bixbyite indium(III) oxide (space group Ia-3), Sn_In–Sn_In / HSE (remark: shallow levels aren't counted) / only stable charge state: 2 e
zinc-blende CdTe (space group F-43m), As on Te's site next to interstitial H / HSE (remark: shallow levels aren't counted) / only stable charge state: 0 e